Simulation summary

When GaSiAsTe (space group P3m1) is calculated with r2SCAN+rVV10, the unit cell volume is 105.3 Å³ and the number of atoms in the cell is 4.
When SnGeSi14 (space group P-42m) is calculated with GFN1-xTB (tight binding), the unit cell volume is 361.7 Å³, the number of formula units Z is 1 and the volume per atom is 22.61 Å³.
When Tm5Ir4Si10 (space group P4/mbm) is calculated with r2SCAN, the volume of the conventional unit cell (38 atoms) is 659.3 Å³ and the volume per atom is 17.35 Å³.
When Hf2N2Se (space group P-3m1) is calculated with r2SCAN, the volume of the conventional unit cell is 74.87 Å³, the number of atoms in the cell is 5 and the volume per atom is 14.97 Å³.
We ran PBE on AgAu3 (space group Pm-3m) and found that its unit-cell volume (Z = 1) is 72.20 Å³.
When RbFeBeAs2 (space group Cccm) is calculated with r2SCAN+rVV10, the unit cell volume (Z = 4) is 430.6 Å³.
We ran PBEsol on WTeMo2O12 (space group Cm) and found that its unit cell volume is 442.0 Å³, its number of atoms in the cell is 32 and its volume per atom is 13.81 Å³.
We ran PBE+D3 on BaCa2Sb2 (space group Cmc21) and found that its cell volume is 727.8 Å³ and its number of atoms in the cell is 20.
When zinc aluminum selenide (space group I-4) is calculated with SevenNet-0 (machine-learned potential), the conventional cell volume is 349.7 Å³, the number of atoms in the cell is 14 and the volume per atom is 24.98 Å³.
We ran PBEsol on PtGe3Ni2Si3 (space group Amm2) and found that its conventional cell volume (18 atoms) is 264.0 Å³ and its volume per atom is 14.67 Å³.
We ran r2SCAN on SnGeO4 (space group Cmmm) and found that its volume of the unit cell is 128.6 Å³ and its number of formula units Z is 2.
When KLiNb2O6 (space group R3) is calculated with PBEsol, the cell volume (hexagonal axes) is 372.3 Å³, the number of formula units Z is 3 and the volume per atom is 12.41 Å³.
When HfNb6Mo5 (space group P3m1) is calculated with r2SCAN, the volume of the unit cell (Z = 1) is 205.2 Å³.
We ran PBEsol on InLiSe (space group C2/m) and found that its unit cell volume is 622.1 Å³ and its number of atoms in the cell is 24.
We ran PBEsol on Hf2ZrNi4Ge2Si2 (space group Immm) and found that its cell volume (Z = 2) is 310.6 Å³.
We ran r2SCAN on FeNb5O14 (space group P1) and found that its volume of the conventional unit cell is 819.0 Å³ and its number of atoms in the cell is 60.
We ran r2SCAN+SOC on AlAg (space group Pmmn) and found that its volume of the conventional unit cell (Z = 2) is 65.35 Å³.
We ran PBE on fcc copper and found that its cell volume (4 atoms) is 47.42 Å³ and its volume per atom is 11.86 Å³.
We ran PBE on Ni10Ga3Al3 (space group Pm) and found that its volume of the conventional unit cell (16 atoms) is 188.0 Å³.
When TiMo3 (space group Immm) is calculated with r2SCAN, the volume of the conventional unit cell (8 atoms) is 124.9 Å³ and the volume per atom is 15.62 Å³.
We ran SevenNet-0 (machine-learned potential) on LiCo2O4 (space group P2/m) and found that its volume of the conventional unit cell is 66.86 Å³ and its number of formula units Z is 1.
We ran r2SCAN+U on BaLaCuFeO5 (space group Pmmm) and found that its cell volume (Z = 1) is 119.9 Å³.
When Zr2WN (space group P63/mmc) is calculated with PBEsol, the cell volume V (8 atoms) is 124.7 Å³.
When In2GaAlAs4 (space group R3m) is calculated with r2SCAN, the volume of the unit cell (hexagonal axes) is 613.9 Å³, the number of atoms in the cell is 24 and the volume per atom is 25.58 Å³.
We ran PBEsol on CaV3O8 (space group C2/m) and found that its unit cell volume (24 atoms) is 316.9 Å³.
We ran r2SCAN on AsTeF (space group P63mc) and found that its volume of the unit cell (Z = 2) is 133.9 Å³.
When InTa2S4 (space group Imm2) is calculated with r2SCAN, the cell volume (14 atoms) is 310.2 Å³.
We ran LDA on indium(I) selenide (space group Fmm2) and found that its unit cell volume (Z = 4) is 311.7 Å³.
When boron nitride (space group P-62c) is calculated with r2SCAN+D4, the cell volume (Z = 14) is 257.0 Å³ and the volume per atom is 9.180 Å³.
We ran PET-OMat-S (machine-learned potential) on Ca6TiS8 (space group Fm-3m) and found that its volume of the unit cell is 1439 Å³ and its number of formula units Z is 4.
When AuSbTe2 (space group Cmmm) is calculated with HSE06, the cell volume V is 214.3 Å³ and the number of atoms in the cell is 8.
When Fe7Rh (space group Im-3m) is calculated with r2SCAN, the unit cell volume (Z = 2) is 194.4 Å³ and the volume per atom is 12.15 Å³.